Computed values

WVS2Se2 [P-6m2] / rVV10 / unit cell volume (6 atoms): 117.5 Å³ / volume per atom: 19.58 Å³
V₃Te₂Se [Cmcm, #63] / r²SCAN+rVV10 / unit cell volume: 508.8 Å³ / number of atoms in the cell: 24